With DFT-r2SCAN, we obtain for Y2RhSbO7 (Imma) (at 300 K) a cubic forces at classical thermal displacements percent of harmonic of 14, a four phonon percent of heat carrying phonons scattering of 8 and a tunnelling percent of conductivity of 7. Calculations on orthorhombic Al<sub>5</sub>As<sub>4</sub>Sb (Imm2, #44) (+3.6% biaxial strain in the (001) plane) with r²SCAN50 yield a calculated band gap of 3.55 eV. With BLYP, we obtain for tetragonal ZrNi<sub>2</sub>Si<sub>2</sub> (I4/mmm, #139) an energy of formation of -0.65 eV/atom. Calculations on tetragonal Tm<sub>4</sub>Mn<sub>4</sub>Sn<sub>7</sub> (I4/mmm, #139) with DFT-r2SCAN yield a plasma frequency of 1.43 eV, a rms Fermi velocity of 2.45 ×10⁵ m/s, a resistivity times mean free path of 65.4 ×10⁻¹⁶ Ω m², a lowest plasma frequency of 1.29 eV, a highest plasma frequency of 1.66 eV and a resistivity times mean free path along best axis of 54.0 ×10⁻¹⁶ Ω m². With PET-OMAD-S (machine-learned potential), we obtain for CaRh3Ga2 (P6/mmm) a lowest optical phonon at the zone centre (negative if imaginary) of 59.94 cm⁻¹. Calculations on NaLiZnSe₂ (Cm, monoclinic) with DFT-PBEsol yield a lattice constant a of 7.114 Å, a lattice constant b of 4.108 Å, a lattice constant c of 7.036 Å, a density of 4.090 g/cm³, a mean distance to the nearest neighbour of 2.549 Å and a mean distance from Se to its 4 nearest neighbours of 2.508 Å. Calculations on LaCr4Am3O12 (Pm) with DFT-HSE06 yield a sizes of the largest moments within atomic spheres (Am) of 5.47 μB and a sizes of the largest moments within atomic spheres (Cr) of 2.40 μB. Calculations on Ti2CoPt (P2/m) with DFT-r2SCAN yield an elastic constant (C44) of 67.3 GPa, an elastic constant (C55) of 66.1 GPa, an elastic constant (C66) of 51.6 GPa, an elastic constant (C15) of -5.2 GPa, an elastic constant (C25) of -3.4 GPa and an elastic constant (C35) of -6.7 GPa. Calculations on orthorhombic Ti<sub>2</sub>Zn (Cmcm, #63) with DFT-r2SCAN yield a plasma frequency of 2.84 eV, a rms Fermi velocity of 2.58 ×10⁵ m/s, a resistivity times mean free path of 16.9 ×10⁻¹⁶ Ω m², a lowest plasma frequency of 1.40 eV, a highest plasma frequency of 3.76 eV and a resistivity times mean free path along best axis of 9.91 ×10⁻¹⁶ Ω m². With r²SCAN+rVV10, we obtain for triclinic C<sub>8</sub>H<sub>24</sub>Cl<sub>2</sub>CuN<sub>4</sub>O<sub>8</sub> (P-1, #2) an elastic constant (C24) of 1.5 GPa, an elastic constant (C25) of -0.7 GPa, an elastic constant (C26) of -1.2 GPa, an elastic constant (C34) of 1.5 GPa, an elastic constant (C35) of -0.4 GPa and an elastic constant (C36) of -0.1 GPa. With DFT-r2SCAN, we obtain for tetragonal BiU<sub>2</sub>N<sub>2</sub> (I4/mmm, #139) a share of sunlight that a flat surface absorbs of 55 %, a transmittance of daylight through a film 200 nm thick of 0.00 %, a plasmonic quality −ε1/ε2 at 555 nm of 0.00 and a reflectance at 555 nm of 45 %. Calculations on monoclinic NbSe<sub>2</sub>Br<sub>2</sub> (C2/m, #12) with r²SCAN+SOC (remark: The undoped crystal's own electrons and holes change the coefficient by 10 μV/K or more up to 10¹⁹ per cm³ at 900 K, and the second set's often at heavier doping and lower temperature too. Those values, of which some even have their sign reversed, hang on the gap, and on giving electrons and holes the same relaxation time. r2SCAN usually makes a gap too narrow. HSE06 gives these bands a gap of 1.73 eV) yield a undoped carriers of each sign (600 K) of 1.9e+16 per cm³ and a undoped carriers of each sign (900 K) of 1e+18 per cm³. With DFT-r2SCAN, we obtain for LaPdSn3 (Cmmm) a permittivity at 633 nm (ε1) of 0.90 and a permittivity at 633 nm (ε2) of 21. With PET-OMAD-S (machine-learned potential), we obtain for rhombohedral Rb<sub>3</sub>K<sub>2</sub>LiSb<sub>2</sub> (R-3m, #166) a shear modulus (Hill average) of 7.21 GPa, a Young's modulus (Hill average) of 18.31 GPa, an elastic constant C11 of 28.16 GPa, an elastic constant C12 of 10.13 GPa, an elastic constant C13 of 2.57 GPa and an elastic constant C33 of 32.32 GPa. Calculations on triclinic PdS<sub>2</sub>Br<sub>6</sub> (P-1, #2) with rev-vdW-DF2 yield a density of 4.225 g/cm³, a mean distance to the nearest neighbour of 2.304 Å, a lattice constant a of 4.378 Å, a lattice constant b of 7.106 Å, a lattice constant c of 8.670 Å and a mean distance from the Br site to its first shell of neighbours of 2.327 Å. With r²SCAN with HSE06 band edges, we obtain for Cl on O's site in In4Sn3O12 (P1) (site 1a at 0.48 0.63 0.17) (remark: further charges may be stable) a transition level above valence band (+1/0) of 2.74 eV and a transition level below conduction band (+1/0) of 0.01 eV.